Computed values

DFT (r2SCAN) run on β-sodium azide finished: electronic dielectric constant = 2.27, minimum optical phonon frequency at q = 0 = 124 cm⁻¹, highest phonon frequency at Γ with the non-analytical term correction = 2273 cm⁻¹, mean polar phonon frequency = 206 cm⁻¹; vs expt.: electronic permittivity = 2.2